* NbRhAuZn (space group P4mm): r²SCAN volume of the conventional unit cell 61.88 Å³, number of atoms in the cell 4
* W₃Si₂Ge₄ (space group C2, No. 5): HSE06 unit cell volume (Z = 2) 258.7 Å³
* Mg₂Zn₄S₅Se (space group P1, No. 1): MACE-MPA-0 (machine-learned potential) unit cell volume (Z = 1) 261.1 Å³, volume per atom 21.76 Å³
* LaYRh₆Sn₄ (space group P6/mmm, No. 191): PET-OMat-S (machine-learned potential) conventional cell volume 241.5 Å³, number of atoms in the cell 12
* C₁₀H₁₂Sb₂O₄ (space group P-1, No. 2): rVV10 unit cell volume 324.2 Å³, number of atoms in the cell 28, volume per atom 11.58 Å³
* Na₂BaO (space group P4/nmm, No. 129): r²SCAN unit cell volume 233.4 Å³, number of formula units Z 2
* Pb₃Bi(PO₄)₃ (space group Cc, No. 9): AM05 conventional cell volume (Z = 4) 1148 Å³
* TiMnFeCo (space group F-43m): PBEsol volume of the conventional unit cell (16 atoms) 187.2 Å³
* KCuF4 (space group C2/m): HSE06 unit cell volume 704.6 Å³, number of formula units Z 8
* La₂CuFeO₅ (space group P-6m2, No. 187): r2SCAN+U unit cell volume (9 atoms) 144.2 Å³
* Sc₂InS (space group C2/m, No. 12): OFR2 volume of the conventional unit cell 163.7 Å³, number of atoms in the cell 8
* Bi2Te3-type indium(III) telluride: LDA cell volume V (hexagonal axes) 440.1 Å³, number of formula units Z 3